BeGeSb₂ (space group #122) | r²SCAN+rVV10 | theoretical smallest valence-to-conduction band separation at the same k-point: 0.58 eV
NaLiFe(PO₄)F (space group #62) | HSE06 | theoretical smallest valence-to-conduction band separation at the same k-point: 3.77 eV